- CuAu2Te4 [#12]: DFT-r2SCAN (remark: metallic, and in good metals electrons carry most of the heat) Pugh's ratio B/G 4.21, longitudinal acoustic velocity 3.20 km s⁻¹, transverse sound velocity 1.36 km s⁻¹, mean sound speed 1.54 km s⁻¹, θ_D 158 K, minimum lattice contribution to the thermal conductivity 0.39 W m-1 K-1
- ordered Mg0.8Zn0.2O [#12]: DFT-r2SCAN Pugh's ratio B/G 1.43, longitudinal acoustic velocity 8.77 km s⁻¹, transverse sound velocity 5.27 km s⁻¹, mean sound speed 5.83 km s⁻¹, θ_D 823 K, minimum lattice contribution to the thermal conductivity 2.4 W m-1 K-1
- Hf3Zr2In2 [#12]: DFT-r2SCAN (remark: metallic, and in good metals electrons carry most of the heat) Pugh's ratio B/G 1.96, longitudinal acoustic velocity 4.16 km s⁻¹, transverse sound velocity 2.29 km s⁻¹, mean sound speed 2.55 km s⁻¹, θ_D 271 K, minimum lattice contribution to the thermal conductivity 0.62 W m-1 K-1
- Sc2Ti4O9 [#9]: r2SCAN+U Pugh's ratio B/G 2.50, longitudinal acoustic velocity 8.35 km s⁻¹, transverse sound velocity 4.27 km s⁻¹, mean sound speed 4.78 km s⁻¹, θ_D 637 K, minimum lattice contribution to the thermal conductivity 1.9 W m-1 K-1
- LaScPt2Zn2 [#164]: DFT-r2SCAN (remark: metallic, and in good metals electrons carry most of the heat) Pugh's ratio B/G 5.27, longitudinal acoustic velocity 3.60 km s⁻¹, transverse sound velocity 1.40 km s⁻¹, mean sound speed 1.59 km s⁻¹, θ_D 175 K, minimum lattice contribution to the thermal conductivity 0.49 W m-1 K-1
- CaInGa [#187]: DFT-r2SCAN (remark: metallic, and in good metals electrons carry most of the heat) Pugh's ratio B/G 1.23, longitudinal acoustic velocity 4.47 km s⁻¹, transverse sound velocity 2.79 km s⁻¹, mean sound speed 3.08 km s⁻¹, θ_D 318 K, minimum lattice contribution to the thermal conductivity 0.67 W m-1 K-1
- Y11In6Ge4 [#139]: DFT-r2SCAN (remark: metallic, and in good metals electrons carry most of the heat) Pugh's ratio B/G 1.55, longitudinal acoustic velocity 4.64 km s⁻¹, transverse sound velocity 2.73 km s⁻¹, mean sound speed 3.03 km s⁻¹, θ_D 305 K, minimum lattice contribution to the thermal conductivity 0.65 W m-1 K-1
- Zr4GaSn [#124]: DFT-r2SCAN (remark: metallic, and in good metals electrons carry most of the heat) Pugh's ratio B/G 1.62, longitudinal acoustic velocity 5.32 km s⁻¹, transverse sound velocity 3.10 km s⁻¹, mean sound speed 3.44 km s⁻¹, θ_D 367 K, minimum lattice contribution to the thermal conductivity 0.83 W m-1 K-1
- Cu2NiAsO6 [C2/c]: r2SCAN+U Pugh's ratio B/G 2.14, longitudinal acoustic velocity 6.14 km s⁻¹, transverse sound velocity 3.30 km s⁻¹, mean sound speed 3.68 km s⁻¹, θ_D 510 K, minimum lattice contribution to the thermal conductivity 1.5 W m-1 K-1
- ThOSe [#129]: DFT-r2SCAN Pugh's ratio B/G 1.96, longitudinal acoustic velocity 4.72 km s⁻¹, transverse sound velocity 2.60 km s⁻¹, mean sound speed 2.90 km s⁻¹, θ_D 322 K, minimum lattice contribution to the thermal conductivity 0.77 W m-1 K-1 [experiment: Debye temperature 368 K (PbFCl type, calorimetric, extrapolated to 0 K)]
- Fe3Ir [Fm-3m]: DFT-r2SCAN (remark: metallic, and in good metals electrons carry most of the heat) Pugh's ratio B/G 2.36, longitudinal acoustic velocity 5.44 km s⁻¹, transverse sound velocity 2.83 km s⁻¹, mean sound speed 3.17 km s⁻¹, θ_D 404 K, minimum lattice contribution to the thermal conductivity 1.1 W m-1 K-1
- Sc3MgN [#12]: DFT-r2SCAN (remark: metallic, and in good metals electrons carry most of the heat) Pugh's ratio B/G 1.83, longitudinal acoustic velocity 6.52 km s⁻¹, transverse sound velocity 3.67 km s⁻¹, mean sound speed 4.08 km s⁻¹, θ_D 455 K, minimum lattice contribution to the thermal conductivity 1.1 W m-1 K-1
- VNiCuZn [P4mm]: DFT-r2SCAN (remark: metallic, and in good metals electrons carry most of the heat) Pugh's ratio B/G 2.34, longitudinal acoustic velocity 5.51 km s⁻¹, transverse sound velocity 2.87 km s⁻¹, mean sound speed 3.21 km s⁻¹, θ_D 417 K, minimum lattice contribution to the thermal conductivity 1.2 W m-1 K-1
- BaPd12Si6 [#166]: DFT-r2SCAN (remark: metallic, and in good metals electrons carry most of the heat) Pugh's ratio B/G 2.87, longitudinal acoustic velocity 4.52 km s⁻¹, transverse sound velocity 2.20 km s⁻¹, mean sound speed 2.48 km s⁻¹, θ_D 290 K, minimum lattice contribution to the thermal conductivity 0.77 W m-1 K-1
- NbV3(PO4)6 [#1]: r2SCAN+U Pugh's ratio B/G 1.39, longitudinal acoustic velocity 6.14 km s⁻¹, transverse sound velocity 3.72 km s⁻¹, mean sound speed 4.11 km s⁻¹, θ_D 519 K, minimum lattice contribution to the thermal conductivity 1.4 W m-1 K-1
- Mg2NiPdGa4 [Amm2]: DFT-r2SCAN (remark: metallic, and in good metals electrons carry most of the heat) Pugh's ratio B/G 2.61, longitudinal acoustic velocity 4.73 km s⁻¹, transverse sound velocity 2.38 km s⁻¹, mean sound speed 2.67 km s⁻¹, θ_D 315 K, minimum lattice contribution to the thermal conductivity 0.83 W m-1 K-1